Computed values

formula	space group	functional	result
CuCaRbH4	P21/m, no. 11	DFT-r2SCAN	electron effective mass along a direction 8° from the reciprocal axis c* 0.61 m₀; effective electron mass in the b direction 0.66 m₀; electron effective mass me* at 8° from a 0.74 m₀
VTiCa2O6	P21/c, no. 14	r2SCAN+U	effective electron mass in the b direction 0.57 m₀; effective mass of electrons along the crystallographic a axis 0.80 m₀; effective electron mass along c* 19 m₀
Ag2N4H12SO4	P-421c, no. 114	r2SCAN+rVV10	me* in the ab plane 0.81 m₀; electron effective mass along [001] 0.99 m₀
RbNaAgAs	P21/m	r2SCAN+rVV10	effective electron mass in the b direction 0.14 m₀; electron effective mass me* at 17° from a 0.66 m₀; electron effective mass along a direction 17° from the reciprocal axis c* 0.92 m₀
Fe2AgF8	C2/m, no. 12	r2SCAN+U	effective mass of electrons along the crystallographic a axis 2.7 m₀; effective electron mass in the b direction 5.8 m₀
PdSiTe3	C2/m, no. 12	r2SCAN+rVV10	electron effective mass along a direction 9° from the reciprocal axis c* 0.25 m₀; effective electron mass in the b direction 0.27 m₀; electron effective mass me* at 9° from a 1.1 m₀
CmSi3N5	P212121, no. 19	DFT-r2SCAN	effective mass of electrons along the crystallographic a axis 34 m₀; electron effective mass along [001] 39 m₀
VK2RbSe4	I-42m, no. 121	r2SCAN+rVV10	me* in the ab plane 1.4 m₀; electron effective mass along [001] 1.1 m₀
Li4Sr3P4	Immm	DFT-r2SCAN	effective electron mass in the b direction 0.24 m₀; effective mass of electrons along the crystallographic a axis 0.80 m₀; electron effective mass along [001] 12 m₀
ThSrCs2O4	P2/m, no. 10	DFT-r2SCAN	effective electron mass in the b direction 0.37 m₀; effective electron mass at 12° to the a* axis 0.61 m₀; electron effective mass at 12° from the c axis 0.99 m₀
Mg(H2PO4)2·2H2O	P21/c, no. 14	r2SCAN+rVV10	electron effective mass me* at 15° to [10−1] 0.49 m₀; electron mass transverse to that direction 0.51 m₀
Ga2PbO5	Cmcm, no. 63	DFT-r2SCAN	electron effective mass along [001] 0.19 m₀; effective electron mass in the b direction 0.26 m₀; effective mass of electrons along the crystallographic a axis 0.27 m₀
K2ReH9 (potassium enneahydridorhenate)	P-62m, no. 189	DFT-r2SCAN	me* in the ab plane 4.4 m₀; electron effective mass along [001] 3.2 m₀
UAg2Cs2Te4	C2/m, no. 12	r2SCAN+rVV10	effective electron mass in the b direction 2.4 m₀; electron effective mass me* at 10° to [10−1] 2.9 m₀; electron effective mass me* at 21° to [101] 12 m₀
AgPbAsS3	P21/c	DFT-r2SCAN	electron effective mass me* at 14° to [10−1] 0.48 m₀; effective electron mass in the b direction 0.67 m₀; electron effective mass me* at 2° to [101] 1.0 m₀
NaHgMnCl6	C2/c	r2SCAN+U+rVV10	electron effective mass me* at 3° to [101] 17 m₀
Sr5Bi2O2	P4/mmm	r2SCAN+rVV10	me* in the ab plane 0.64 m₀; electron effective mass along [001] 0.11 m₀
ScHgKF6	P-31c, no. 163	DFT-r2SCAN	me* in the ab plane 0.87 m₀; electron effective mass along [001] 1.2 m₀
FeGd3O6	Cmc21, no. 36	r2SCAN+U	electron effective mass along [001] 7.1 m₀; effective mass of electrons along the crystallographic a axis 10 m₀; effective electron mass in the b direction 28 m₀
CsAgCaBr4	P21/m	r2SCAN+rVV10	electron effective mass along a direction 14° from the reciprocal axis c* 0.37 m₀; effective electron mass in the b direction 0.39 m₀; electron effective mass me* at 14° from a 0.43 m₀
BiCa2H	P4/nmm, no. 129	DFT-r2SCAN	me* in the ab plane 0.56 m₀; electron effective mass along [001] 0.40 m₀
SnGa2Se4	Cccm, no. 66	r2SCAN+rVV10	electron effective mass along [001] 0.23 m₀; effective mass of electrons along the crystallographic a axis 0.34 m₀; effective electron mass in the b direction 0.70 m₀
CdEuB5O10	P21/c, no. 14	DFT-r2SCAN	effective electron mass in the b direction 16 m₀; electron effective mass at 3° from the c axis 28 m₀
Mn2Ca11N10	Cm, no. 8	DFT-r2SCAN	effective electron mass in the b direction 3.3 m₀; effective mass of electrons along the crystallographic a axis 3.3 m₀